First-principles data

At the r2SCAN level, a dilute Mg-on-Ta substitution (Mg_{Ta}) in theta-tantalum nitride (remark: with a chemical potential of -1.59 eV for the replaced atom) shows a heat of solution from its element of 0.93 eV.
At the r2SCAN level, a dilute solid solution of phosphorus in La₅Ir₂ in C2/c (remark: it replaces Ir; with a chemical potential of -2.08 eV for the replaced atom) shows a heat of solution from its element of -3.17 eV.